Simulation summary

At the r2SCAN level, rutile HfO2 shows a unit cell volume of 75.36 Å³, a number of formula units Z of 2 and a volume per atom of 12.56 Å³.

According to r2SCAN, SrPoO3 (space group No. 14) has a unit cell volume (20 atoms) of 348.2 Å³ and a volume per atom of 17.41 Å³.